Within r²SCAN+rVV10, Ba$_{2}$S$_{3}$Zn [Pnma, no. 62] is found to have a B$_{0}$ of 50 GPa.
SbScTb [P4/nmm, no. 129] was studied in r²SCAN+rVV10, where its B$_{0}$ equals 77 GPa.